compound & symmetry & theory & remark & formation enthalpy [eV/atom] & measured \\
\hline
Mn3 Si1 & No. 223 & DFT-r2SCAN & - & -0.17 & Mn3 Si1 (Fm-3m): formation enthalpy = -136.8 kJ/mol, or -0.35451 eV/atom \\
Hg1 S1 Te4 Zn4 & No. 160 & DFT-r2SCAN & - & -0.50 & - \\
Cs2YNpO6 & R-3m & DFT-r2SCAN & - & -2.78 & - \\
Cr2 Ge1 & No. 164 & DFT-r2SCAN & - & 0.06 & - \\
As1 O12 Pu3 Rb2 & No. 1 & DFT-r2SCAN & - & -2.37 & - \\
Al2 Ga1 In1 P2 Sb2 & No. 6 & DFT-PBEsol & - & -0.23 & - \\
Ga2 Lu1 Ni1 & No. 63 & DFT-r2SCAN & - & -0.69 & - \\
BaZn3O4 & I-42m & DFT-r2SCAN & - & -1.83 & - \\
Ce1 F8 V2 & No. 12 & r2SCAN+U & - & -3.49 & - \\
Li4 O12 Te3 Ti1 & No. 3 & DFT-r2SCAN & - & -1.80 & - \\
Ca3ScNi8 & R3m & DFT-r2SCAN & - & -0.19 & - \\
InAsO4 & I41/amd & DFT (LDA) & doubtful: it includes the strain energy of another functional's geometry & -1.68 & InAsO4 (phase not stated): formation enthalpy = -233.8 kcal/mol, or -1.69 eV/atom (298 K) \\